First-principles data

Calculations on Cu2O(PO4) (Pnnm) with r2SCAN yield a unit cell volume (32 atoms) of 384.0 Å³. With HSE06, we obtain for CoPSe (#198) a unit cell volume of 171.7 Å³ and a number of formula units Z of 4. Calculations on NaAlTe2 (#164) with vdW-DF2 yield a unit cell volume of 118.3 Å³ and a number of formula units Z of 1. With r2SCAN, we obtain for InCr3S5 (#12) a unit cell volume (36 atoms) of 689.0 Å³. With r2SCAN, we obtain for Pt2Sc2O7 (#227) a unit cell volume of 958.3 Å³ and a number of atoms in the cell of 88. Calculations on ZrTa5Si4 (#83) with optPBE-vdW yield a unit cell volume of 164.2 Å³, a number of atoms in the cell of 10 and a volume per atom of 16.42 Å³. Calculations on MgZnTe2 (#26) with LDA yield a unit cell volume of 241.1 Å³ and a number of formula units Z of 2. With optB88-vdW, we obtain for Ga3AlP2As2 (#156) a unit cell volume of 177.1 Å³ and a number of formula units Z of 1. Calculations on KNaBeGeBr6 (#146) with PET-MAD-S 1.6+D3(BJ) (machine-learned potential) yield a unit cell volume (hexagonal axes) of 962.8 Å³ and a number of atoms in the cell of 30. Calculations on TaN (#194) with MACE-MPA-0 (machine-learned potential) yield a unit cell volume of 43.08 Å³ and a number of atoms in the cell of 4. With PBE, we obtain for Cd2BeS2Se (#44) a unit cell volume (Z = 2) of 271.6 Å³. Calculations on In7As3Sb4 (Cm) with PET-OMAD-S (machine-learned potential) yield a unit cell volume (Z = 2) of 888.3 Å³. Calculations on TaGe9 (#14) with r2SCAN yield a unit cell volume (Z = 8) of 1713 Å³ and a volume per atom of 21.41 Å³. With PBEsol, we obtain for TiW2C2 (#71) a unit cell volume (Z = 2) of 115.5 Å³ and a volume per atom of 11.55 Å³. Calculations on fcc Mg with r2SCAN+rVV10 yield a unit cell volume (4 atoms) of 90.48 Å³ and a volume per atom of 22.62 Å³. Calculations on Li2ZnGe (F-43m) with PET-MAD-S 1.6 (machine-learned potential) yield a unit cell volume of 224.4 Å³ and a number of atoms in the cell of 16. Calculations on CaH2F4 (#70) with vdW-DF2 yield a unit cell volume of 629.7 Å³ and a number of atoms in the cell of 56. With SG4, we obtain for In3Al3As2Sb4 (#156) a unit cell volume (Z = 1) of 355.2 Å³. Calculations on Ti2CN (#123) with r2SCAN yield a unit cell volume (Z = 1) of 39.12 Å³. With PBEsol, we obtain for Ni3Ag (#65) a unit cell volume (8 atoms) of 95.76 Å³. Calculations on BaCa3Ti4O12 (#229) with SevenNet-0 (machine-learned potential) yield a unit cell volume (40 atoms) of 483.9 Å³ and a volume per atom of 12.10 Å³. With WC, we obtain for Ni4Sn3In (#8) a unit cell volume of 268.8 Å³ and a number of atoms in the cell of 16. Calculations on γ-MoC with WC yield a unit cell volume of 20.43 Å³ and a number of atoms in the cell of 2. With PBE, we obtain for InScSe3 (#167) a unit cell volume (hexagonal axes, Z = 6) of 793.1 Å³. Calculations on Ti6C5N (#12) with PBEsol yield a unit cell volume of 235.1 Å³ and a number of formula units Z of 2. Calculations on In2GaBP4 (#121) with r2SCAN+SOC yield a unit cell volume (Z = 2) of 323.5 Å³. Calculations on Li2LaNdO4 (#119) with PBEsol yield a unit cell volume of 236.3 Å³, a number of formula units Z of 2 and a volume per atom of 14.77 Å³. Calculations on Mg2WCu3 (#123) with WC yield a unit cell volume (Z = 1) of 85.92 Å³. Calculations on LaRhNH (#47) with r2SCAN yield a unit cell volume (Z = 1) of 54.48 Å³. With MACE-MPA-0 (machine-learned potential), we obtain for Ir2InPb (#123) a unit cell volume of 73.02 Å³ and a number of atoms in the cell of 4. Calculations on MgAl2GeO6 (#146) with r2SCAN yield a unit cell volume (hexagonal axes) of 270.6 Å³ and a number of formula units Z of 3. Calculations on L-SbOF with r2SCAN+D4 yield a unit cell volume of 219.8 Å³ and a number of formula units Z of 4.